Rb3Ag2NiCl8 (P-3m1) by r2SCAN+U+rVV10 => plasma frequency 0.77 eV, rms Fermi velocity 1.94 ×10⁵ m/s, resistivity times mean free path 173 ×10⁻¹⁶ Ω m², lowest plasma frequency 0.18 eV, highest plasma frequency 0.94 eV, resistivity times mean free path along best axis 118 ×10⁻¹⁶ Ω m²
Nb2Se2S (P2_1/m, monoclinic) by DFT (r2SCAN) => plasma frequency 1.87 eV, rms Fermi velocity 2.77 ×10⁵ m/s, resistivity times mean free path 41.7 ×10⁻¹⁶ Ω m², lowest plasma frequency 1.00 eV, highest plasma frequency 2.53 eV, resistivity times mean free path along best axis 25.5 ×10⁻¹⁶ Ω m²
SrAu3Bi3 (P63/m) by r2SCAN+rVV10 => plasma frequency 1.54 eV, rms Fermi velocity 3.30 ×10⁵ m/s, resistivity times mean free path 80.9 ×10⁻¹⁶ Ω m², lowest plasma frequency 1.30 eV, highest plasma frequency 1.93 eV, resistivity times mean free path along best axis 56.8 ×10⁻¹⁶ Ω m²
La5Ni (Cm, monoclinic) by DFT (r2SCAN) => plasma frequency 2.24 eV, rms Fermi velocity 2.54 ×10⁵ m/s, resistivity times mean free path 27.2 ×10⁻¹⁶ Ω m², lowest plasma frequency 1.70 eV, highest plasma frequency 2.61 eV, resistivity times mean free path along best axis 20.6 ×10⁻¹⁶ Ω m²
Ca3Ga3Ge3O14 (P321, trigonal) by DFT (r2SCAN) => plasma frequency 0.66 eV, rms Fermi velocity 0.78 ×10⁵ m/s, resistivity times mean free path 96.2 ×10⁻¹⁶ Ω m², lowest plasma frequency 0.34 eV, highest plasma frequency 1.03 eV, resistivity times mean free path along best axis 41.0 ×10⁻¹⁶ Ω m²
CaYIr4Ge4 (P4/mmm, tetragonal) by DFT (r2SCAN) => plasma frequency 4.20 eV, rms Fermi velocity 6.22 ×10⁵ m/s, resistivity times mean free path 18.4 ×10⁻¹⁶ Ω m², lowest plasma frequency 3.68 eV, highest plasma frequency 5.08 eV, resistivity times mean free path along best axis 13.1 ×10⁻¹⁶ Ω m²
LiMgPdSn-type MnFeCoSi by DFT (r2SCAN) => plasma frequency 5.72 eV, rms Fermi velocity 4.68 ×10⁵ m/s, resistivity times mean free path 7.80 ×10⁻¹⁶ Ω m², spin polarisation of current 56 %
Hf3Cu4Ga2 (C2/m, monoclinic) by DFT (r2SCAN) => plasma frequency 3.43 eV, rms Fermi velocity 3.68 ×10⁵ m/s, resistivity times mean free path 16.5 ×10⁻¹⁶ Ω m², lowest plasma frequency 2.99 eV, highest plasma frequency 3.81 eV, resistivity times mean free path along best axis 13.3 ×10⁻¹⁶ Ω m²
Ba2Zn6Sn3 (P-62m, hexagonal) by DFT (r2SCAN) => plasma frequency 2.62 eV, rms Fermi velocity 5.22 ×10⁵ m/s, resistivity times mean free path 38.7 ×10⁻¹⁶ Ω m², lowest plasma frequency 1.87 eV, highest plasma frequency 3.69 eV, resistivity times mean free path along best axis 19.2 ×10⁻¹⁶ Ω m²
V5Mn4Ir (P4/mmm, tetragonal) by DFT (r2SCAN) => plasma frequency 4.03 eV, rms Fermi velocity 3.80 ×10⁵ m/s, resistivity times mean free path 13.4 ×10⁻¹⁶ Ω m², lowest plasma frequency 3.75 eV, highest plasma frequency 4.54 eV, resistivity times mean free path along best axis 13.1 ×10⁻¹⁶ Ω m²
La8CoRh2Pd (P2/m) by DFT (r2SCAN) => plasma frequency 2.20 eV, rms Fermi velocity 2.58 ×10⁵ m/s, resistivity times mean free path 29.4 ×10⁻¹⁶ Ω m², lowest plasma frequency 1.98 eV, highest plasma frequency 2.57 eV, resistivity times mean free path along best axis 22.8 ×10⁻¹⁶ Ω m²
CeTcPH (P4/nmm, tetragonal) by DFT (r2SCAN) => plasma frequency 2.42 eV, rms Fermi velocity 2.21 ×10⁵ m/s, resistivity times mean free path 21.6 ×10⁻¹⁶ Ω m², lowest plasma frequency 1.52 eV, highest plasma frequency 2.76 eV, resistivity times mean free path along best axis 17.7 ×10⁻¹⁶ Ω m²
Ca2LaZn2 (P4/mbm, tetragonal) by DFT (r2SCAN) => plasma frequency 3.23 eV, rms Fermi velocity 4.28 ×10⁵ m/s, resistivity times mean free path 21.9 ×10⁻¹⁶ Ω m², lowest plasma frequency 2.89 eV, highest plasma frequency 3.38 eV, resistivity times mean free path along best axis 21.4 ×10⁻¹⁶ Ω m²
Cs2Cu5Se4 (Cmcm, orthorhombic) by DFT (r2SCAN) => plasma frequency 1.64 eV, rms Fermi velocity 2.47 ×10⁵ m/s, resistivity times mean free path 50.2 ×10⁻¹⁶ Ω m², lowest plasma frequency 0.32 eV, highest plasma frequency 2.73 eV, resistivity times mean free path along best axis 19.4 ×10⁻¹⁶ Ω m²
LaIrCN (P4/nmm) by DFT (r2SCAN) => plasma frequency 4.43 eV, rms Fermi velocity 6.30 ×10⁵ m/s, resistivity times mean free path 16.3 ×10⁻¹⁶ Ω m², lowest plasma frequency 4.17 eV, highest plasma frequency 4.55 eV, resistivity times mean free path along best axis 15.2 ×10⁻¹⁶ Ω m²
AuGeTe (P2_1/c, monoclinic) by r2SCAN+rVV10 => plasma frequency 3.62 eV, rms Fermi velocity 6.14 ×10⁵ m/s, resistivity times mean free path 25.3 ×10⁻¹⁶ Ω m², lowest plasma frequency 1.71 eV, highest plasma frequency 4.34 eV, resistivity times mean free path along best axis 17.8 ×10⁻¹⁶ Ω m²
UPt (Cmcm, orthorhombic) by DFT (r2SCAN) => plasma frequency 3.24 eV, rms Fermi velocity 2.91 ×10⁵ m/s, resistivity times mean free path 15.1 ×10⁻¹⁶ Ω m², lowest plasma frequency 2.38 eV, highest plasma frequency 3.90 eV, resistivity times mean free path along best axis 10.7 ×10⁻¹⁶ Ω m²
ZrTiMn2 (P4/mmm) by DFT (r2SCAN) => plasma frequency 5.34 eV, rms Fermi velocity 4.03 ×10⁵ m/s, resistivity times mean free path 7.58 ×10⁻¹⁶ Ω m², lowest plasma frequency 5.19 eV, highest plasma frequency 5.41 eV, resistivity times mean free path along best axis 7.18 ×10⁻¹⁶ Ω m²
Sc6Fe2Zn (Immm, orthorhombic) by DFT (r2SCAN) => plasma frequency 1.65 eV, rms Fermi velocity 1.55 ×10⁵ m/s, resistivity times mean free path 30.8 ×10⁻¹⁶ Ω m², lowest plasma frequency 1.37 eV, highest plasma frequency 2.07 eV, resistivity times mean free path along best axis 19.7 ×10⁻¹⁶ Ω m²
Ba5Bi5Sb2 (C2/m, monoclinic) by r2SCAN+rVV10 => plasma frequency 1.50 eV, rms Fermi velocity 3.56 ×10⁵ m/s, resistivity times mean free path 85.0 ×10⁻¹⁶ Ω m², lowest plasma frequency 0.62 eV, highest plasma frequency 1.89 eV, resistivity times mean free path along best axis 55.5 ×10⁻¹⁶ Ω m²
AgSe3 (I4/mmm, tetragonal) by DFT (r2SCAN) => plasma frequency 7.69 eV, rms Fermi velocity 9.42 ×10⁵ m/s, resistivity times mean free path 8.83 ×10⁻¹⁶ Ω m², lowest plasma frequency 7.49 eV, highest plasma frequency 7.78 eV, resistivity times mean free path along best axis 8.75 ×10⁻¹⁶ Ω m²
Hf2FeCoIr2Al2 (P-4m2, tetragonal) by DFT (r2SCAN) => plasma frequency 2.46 eV, rms Fermi velocity 5.05 ×10⁵ m/s, resistivity times mean free path 42.2 ×10⁻¹⁶ Ω m², lowest plasma frequency 2.46 eV, highest plasma frequency 2.47 eV, resistivity times mean free path along best axis 42.1 ×10⁻¹⁶ Ω m²
WMn2Ni9 (P4/mmm, tetragonal) by DFT (r2SCAN) => plasma frequency 2.50 eV, rms Fermi velocity 2.16 ×10⁵ m/s, resistivity times mean free path 21.1 ×10⁻¹⁶ Ω m², lowest plasma frequency 0.91 eV, highest plasma frequency 2.99 eV, resistivity times mean free path along best axis 14.6 ×10⁻¹⁶ Ω m²
ZrTiSn (I4/mmm, tetragonal) by DFT (r2SCAN) => plasma frequency 2.85 eV, rms Fermi velocity 3.49 ×10⁵ m/s, resistivity times mean free path 22.4 ×10⁻¹⁶ Ω m², lowest plasma frequency 1.60 eV, highest plasma frequency 3.30 eV, resistivity times mean free path along best axis 17.0 ×10⁻¹⁶ Ω m²
Ti2ZnN (R-3m, rhombohedral) by DFT (r2SCAN) => plasma frequency 3.85 eV, rms Fermi velocity 3.46 ×10⁵ m/s, resistivity times mean free path 12.6 ×10⁻¹⁶ Ω m², lowest plasma frequency 3.60 eV, highest plasma frequency 3.97 eV, resistivity times mean free path along best axis 11.5 ×10⁻¹⁶ Ω m²
Pd2Pt9Cu (P4/mmm, tetragonal) by DFT (r2SCAN) => plasma frequency 5.70 eV, rms Fermi velocity 3.61 ×10⁵ m/s, resistivity times mean free path 6.70 ×10⁻¹⁶ Ω m², lowest plasma frequency 5.19 eV, highest plasma frequency 5.94 eV, resistivity times mean free path along best axis 6.19 ×10⁻¹⁶ Ω m²
Y3AuAl3Sn2 (P-62m) by DFT (r2SCAN) => plasma frequency 3.56 eV, rms Fermi velocity 5.04 ×10⁵ m/s, resistivity times mean free path 20.4 ×10⁻¹⁶ Ω m², lowest plasma frequency 2.86 eV, highest plasma frequency 3.87 eV, resistivity times mean free path along best axis 17.6 ×10⁻¹⁶ Ω m²
BaNi12B6 (R-3m, rhombohedral) by DFT (r2SCAN) => plasma frequency 2.91 eV, rms Fermi velocity 2.68 ×10⁵ m/s, resistivity times mean free path 16.2 ×10⁻¹⁶ Ω m², lowest plasma frequency 2.71 eV, highest plasma frequency 3.00 eV, resistivity times mean free path along best axis 15.4 ×10⁻¹⁶ Ω m²
Al2SbO6 (P4_2/mnm, tetragonal) by DFT (r2SCAN) => plasma frequency 1.63 eV, rms Fermi velocity 1.56 ×10⁵ m/s, resistivity times mean free path 32.2 ×10⁻¹⁶ Ω m², lowest plasma frequency 1.16 eV, highest plasma frequency 1.82 eV, resistivity times mean free path along best axis 27.0 ×10⁻¹⁶ Ω m²
HfAuSi (C2/m, monoclinic) by DFT (r2SCAN) => plasma frequency 3.59 eV, rms Fermi velocity 4.93 ×10⁵ m/s, resistivity times mean free path 20.4 ×10⁻¹⁶ Ω m², lowest plasma frequency 3.07 eV, highest plasma frequency 4.19 eV, resistivity times mean free path along best axis 15.3 ×10⁻¹⁶ Ω m²
ScCoCuSi2 (I-4m2) by DFT (r2SCAN) => plasma frequency 4.34 eV, rms Fermi velocity 5.81 ×10⁵ m/s, resistivity times mean free path 16.5 ×10⁻¹⁶ Ω m², lowest plasma frequency 3.99 eV, highest plasma frequency 4.96 eV, resistivity times mean free path along best axis 12.9 ×10⁻¹⁶ Ω m²
Pd3Pt2Al (Cmmm) by DFT (r2SCAN) => plasma frequency 5.08 eV, rms Fermi velocity 4.57 ×10⁵ m/s, resistivity times mean free path 9.95 ×10⁻¹⁶ Ω m², lowest plasma frequency 4.53 eV, highest plasma frequency 5.87 eV, resistivity times mean free path along best axis 7.22 ×10⁻¹⁶ Ω m²